{"formula": "BaEuMnS3", "sg": "Cmcm", "case": "151Eu Mössbauer spectrum", "xc": "r2SCAN+rVV10", "isomer shift against EuF3 (Eu) [mm/s]": -9.3, "quadrupole coupling (Eu) [mm/s]": 3.63, "field gradient Vzz (Eu) [×10²¹ V/m²]": 2.89, "field gradient's asymmetry (Eu)": 0.21}
{"formula": "EuNi2V2O8", "sg": "#148", "case": "Eu-151 Mossbauer data", "xc": "r2SCAN meta-GGA", "isomer shift against EuF3 (Eu) [mm/s]": -14.0, "quadrupole coupling (Eu) [mm/s]": -4.66, "field gradient Vzz (Eu) [×10²¹ V/m²]": -3.71, "field gradient's asymmetry (Eu)": 0.00}
{"formula": "EuGaAl3", "sg": "#107", "case": "Eu-151 Mossbauer data", "xc": "r2SCAN meta-GGA", "isomer shift against EuF3 (Eu) [mm/s]": -9.7, "quadrupole coupling (Eu) [mm/s]": 4.71, "field gradient Vzz (Eu) [×10²¹ V/m²]": 3.75, "field gradient's asymmetry (Eu)": 0.00}
{"formula": "Rb3EuV2O8", "sg": "#164", "case": "Eu-151 Mossbauer data", "xc": "r2SCAN meta-GGA", "isomer shift against EuF3 (Eu) [mm/s]": 2.0}